Calculations on W2Mo2GeSi7 [P4mm] with DFT-r2SCAN yield a resistivity from phonons at 300 K (in the basal plane) of 17.33 μΩ cm, a resistivity from phonons at 300 K (along c) of 12.06 μΩ cm, an electron-phonon coupling constant λ of 0.089 and an electrons' mean free path at 300 K of 39.04 nm.
With DFT-r2SCAN, we obtain for Al$_2$BaIrRh [I$\bar{4}$m2] (in the unit cell of BaRhIrSn$_2$) a resistivity from phonons at 300 K (in the basal plane) of 32.78 μΩ cm, a resistivity from phonons at 300 K (along c) of 86.85 μΩ cm, an electron-phonon coupling constant λ of 0.215 and an electrons' mean free path at 300 K of 14.72 nm.